formula & symmetry & method & remark & result \\
\hline
orthorhombic GaH2Tb & No. 63 & r²SCAN & - & volume of the unit cell (16 atoms) 192.6 Å³; volume per atom 12.04 Å³ \\
CuCrV2O6 & C2 & PBE+U & - & volume of the unit cell (40 atoms) 415.6 Å³; volume per atom 10.39 Å³ \\
tetragonal InNaS4Sn & No. 82 & r²SCAN+rVV10 & - & volume of the unit cell (14 atoms) 368.3 Å³; volume per atom 26.31 Å³ \\
tetragonal Br2Cl2Rb2Sn & No. 139 & r²SCAN+rVV10 & - & volume of the unit cell (Z = 2) 512.3 Å³ \\
BaPt4In & F-43m & r²SCAN & - & volume of the unit cell (24 atoms) 473.9 Å³ \\
monoclinic Al2As2Ga2PSb & No. 6 & HSEsol & - & volume of the unit cell (8 atoms) 185.1 Å³ \\
Mg2Zr2PdAuIn2 & P-4m2 & PBEsol & - & volume of the unit cell 154.6 Å³; number of formula units Z 1; volume per atom 19.33 Å³ \\
orthorhombic CsH2Pt & No. 63 & HSE06 & - & volume of the unit cell 369.3 Å³; number of atoms in the cell 16 \\
monoclinic C6MoSi2Ta2W & No. 8 & r²SCAN+D3(BJ)-ATM & - & volume of the unit cell 295.2 Å³; number of formula units Z 2 \\
triclinic B2BaMg2O6 & No. 2 & r²SCAN & - & volume of the unit cell (11 atoms) 150.6 Å³ \\
monoclinic Cu2MgSe4Sn & No. 12 & PET-OMAD-S (machine-learned potential) & doubtful: it relaxed to a cell whose proportions differ from the given one's by over 8% & volume of the unit cell 305.3 Å³; number of formula units Z 2 \\
YBiCo2Se5 & P21/m & r²SCAN+rVV10 & - & volume of the unit cell 898.2 Å³; number of formula units Z 4 \\